DFT results

Q: What does r2SCAN+U give for Li2MnF6 (P-3m1)?
A: The avg. on-site spring constant k of Li is 52 N/m, the avg. on-site spring constant k of Mn is 656 N/m and the avg. on-site spring constant k of F is 152 N/m.

Q: What does r2SCAN give for Ba2CaCu2ZnO6 (P4/mmm)?
A: The me* (∥ ab) is 0.61 m0.

Q: What does PBEsol give for Pd5PbAs (P4/mmm)?
A: The spectral reflectance at 589 nm is 63.18 %, the index of refraction at 589 nm is 2.600, the absorption index k at 589 nm is 3.910, the index of refraction at 193 nm is 1.498 and the absorption index k at 193 nm is 1.781.

Q: What does MACE-MPA-0 (machine-learned potential) give for YInGe2O7 (C2)?
A: The average volume per atom is 13.9 Å³ per atom.